DFT results

| Compound | Symmetry | System | Theory | Remark | Result |
|---|---|---|---|---|---|
| film of PtCoO2(01-12) (R-3m) on Fe3Al2Si4(001) (Cmcm) | - | - | r2SCAN+rVV10 | - | work of separation 3.33 J/m²; shortest distance across 1.83 Å; contact potential 1.11 eV |
| orthorhombic CuGd2TlS4 | Cmcm | - | DFT (r2SCAN) | - | nearest neighbours (Cu–S) 2.32 Å; nearest neighbours (Gd–S) 2.73 Å; nearest neighbours (Tl–S) 3.16 Å |
| monoclinic YAgC2O6 | C2/c | p-type conduction | r2SCAN with spin–orbit coupling | The holes are so heavy that they may hop rather than move in bands, which the calculation assumes | highest power factor over relaxation time (300 K) 5.1 ×10¹⁰ W/(m K² s); highest power factor over relaxation time (600 K) 4.3 ×10¹⁰ W/(m K² s); highest power factor over relaxation time (900 K) 3.4 ×10¹⁰ W/(m K² s) |
| Sr2SnGe | P21/m | - | DFT (r2SCAN) | - | field gradient Vzz (Sn) -21.2 ×10²¹ V/m²; field gradient's asymmetry (Sn) 0.66; field gradient Vzz (Ge) -11.5 ×10²¹ V/m²; field gradient's asymmetry (Ge) 0.47; quadrupole coupling size (Ge) 54.4 MHz; highest NQR line (Ge) 8.91 MHz |
| WC-type tantalum arsenide | - | (11-20) facet | DFT (r2SCAN) | - | surface energy 2.10 J/m² |
| SrMg9Ir2 | I41/amd | - | DFT (r2SCAN) | - | field gradient Vzz (Sr) -0.76 ×10²¹ V/m²; field gradient's asymmetry (Sr) 0.00; quadrupole coupling size (Sr) 5.61 MHz; highest NQR line (Sr) 0.936 MHz |
| monoclinic PbThCs2SeS3 | Pm | - | DFT (PBEsol) | - | bulk modulus 37 GPa |
| La5Si2B8 | P4/mbm | - | DFT (r2SCAN) | - | mean interband ε2 from 800 to 2500 nm 25 |